Task: estimate the LDA result for Al1 Nb1 (space group P-3m1, trigonal).
Answer: unit cell volume 66.31 Å³, number of formula units Z 2 and volume per atom 16.58 Å³

Task: estimate the r2SCAN result for AlB2-type ScB2 (space group P6/mmm).
Answer: unit cell volume 30.13 Å³, number of formula units Z 1 and volume per atom 10.04 Å³

Q: What does mBEEF give for H4 Pt1 Sr2 (space group I4/mmm, tetragonal)?
A: The unit cell volume (Z = 2) is 214.0 Å³.

Q: What does r2SCAN give for Sc5CoIr4 (space group P4/mmm)?
A: The unit cell volume is 163.9 Å³, the number of atoms in the cell is 10 and the volume per atom is 16.39 Å³.

Task: estimate the r2SCAN result for Ru3 V1 (space group P6_3/mmc, hexagonal).
Answer: unit cell volume (Z = 2) 107.5 Å³ and volume per atom 13.44 Å³

Task: estimate the LDA result for Li1 O1 (space group F-43m, cubic).
Answer: unit cell volume 82.00 Å³, number of atoms in the cell 8 and volume per atom 10.25 Å³

Task: estimate the r2SCAN result for V2ZnSi3 (space group P1).
Answer: unit cell volume (78 atoms) 1005 Å³

Q: What does LDA give for As2 Bi1 In4 N1 (space group P3m1, trigonal)?
A: The unit cell volume (8 atoms) is 208.9 Å³.

Q: What does r2SCAN give for Zn4VPN6 (space group Cm)?
A: The unit cell volume (24 atoms) is 263.0 Å³ and the volume per atom is 10.96 Å³.

Task: estimate the r2SCAN result for Ag1 Bi1 Na2 (space group P6_3/mmc, hexagonal).
Answer: unit cell volume (Z = 2) 216.4 Å³

Q: What does r2SCAN give for Al1 C2 Sn1 Zr4 (space group P-6m2, hexagonal)?
A: The unit cell volume is 141.8 Å³ and the number of atoms in the cell is 8.

Q: What does SevenNet-0 (machine-learned potential) give for Ge7 Sn1 (space group P3m1, trigonal)?
A: The unit cell volume is 202.8 Å³, the number of formula units Z is 1 and the volume per atom is 25.35 Å³.

Q: What does rVV10 give for Li2ReBr4Cl2 (space group P-1) (remark: not the ground state)?
A: The unit cell volume is 219.1 Å³ and the number of atoms in the cell is 9.

Task: estimate the PET-OMat-S (machine-learned potential) result for Co8 Fe4 Ge1 Si3 (space group Pm-3m, cubic).
Answer: unit cell volume 180.3 Å³, number of formula units Z 1 and volume per atom 11.27 Å³

Q: What does revTPSS give for Ir3 Mo1 (space group P6_3/mmc, hexagonal)?
A: The unit cell volume is 114.2 Å³ and the number of formula units Z is 2.

Task: estimate the r²SCAN+rVV10 result for Sc1 Te2 (space group P-3m1, trigonal).
Answer: unit cell volume 90.63 Å³, number of atoms in the cell 3 and volume per atom 30.21 Å³

Task: estimate the r2SCAN result for Pd13 Te2 (space group C2/m, monoclinic).
Answer: unit cell volume 471.6 Å³ and number of formula units Z 2

Task: estimate the r2SCAN result for Ca3 Ni1 Pd1 (space group P2_1/m, monoclinic).
Answer: unit cell volume 250.3 Å³ and number of atoms in the cell 10

Task: estimate the LDA result for Se1 Te1 Zr1 (space group P6_3mc, hexagonal).
Answer: unit cell volume (6 atoms) 158.6 Å³ and volume per atom 26.43 Å³

Q: What does r2SCAN give for F4 Rb1 Sc1 (space group Cmcm, orthorhombic)?
A: The unit cell volume (24 atoms) is 423.8 Å³ and the volume per atom is 17.66 Å³.

Task: estimate the PBEsol result for Bi1 La1 Na2 Sb1 (space group P4/nmm, tetragonal).
Answer: unit cell volume (10 atoms) 295.0 Å³ and volume per atom 29.50 Å³

Task: estimate the PET-OMAD-S (machine-learned potential) result for In4Te3 (space group R-3m).
Answer: unit cell volume (hexagonal axes) 612.6 Å³ and number of formula units Z 3

Q: What does r2SCAN give for Al3 Co4 Cu1 (space group P4mm, tetragonal)?
A: The unit cell volume is 96.34 Å³ and the number of formula units Z is 1.

Q: What does rev-vdW-DF2 give for Ba2IrI2 (space group R-3m)?
A: The unit cell volume (hexagonal axes, Z = 3) is 634.7 Å³ and the volume per atom is 42.31 Å³.

Q: What does SCAN+rVV10 give for S1 Se3 Si2 (space group P2_1, monoclinic)?
A: The unit cell volume is 308.9 Å³ and the number of atoms in the cell is 12.

Task: estimate the PBEsol result for hexagonal La2O2S (space group P-3m1, trigonal).
Answer: unit cell volume 95.96 Å³ and number of atoms in the cell 5

Q: What does r2SCAN give for Al2B3P4Sb (space group R3m)?
A: The unit cell volume (hexagonal axes, Z = 3) is 493.7 Å³ and the volume per atom is 16.46 Å³.

Task: estimate the PET-OMat-S (machine-learned potential) result for CdHgIn8Sb8Se2 (space group Cm).
Answer: unit cell volume 1419 Å³ and number of formula units Z 2

Task: estimate the SevenNet-l3i5+D3(BJ) (machine-learned potential) result for β-Si3N4 (space group P6_3/m, hexagonal).
Answer: unit cell volume 146.1 Å³ and number of formula units Z 2

Task: estimate the PBEsol result for N5 Ta4 W1 (space group P-6m2, hexagonal).
Answer: unit cell volume (Z = 1) 105.4 Å³

Task: estimate the PET-OMAD-S (machine-learned potential) result for ZrTaCu2 (space group P-6m2).
Answer: unit cell volume (Z = 1) 63.38 Å³

Q: What does CHGNet 0.3.0 (machine-learned potential) give for O3 Sb1 Tl1 (space group R-3, rhombohedral)?
A: The unit cell volume (hexagonal axes) is 517.5 Å³, the number of atoms in the cell is 30 and the volume per atom is 17.25 Å³.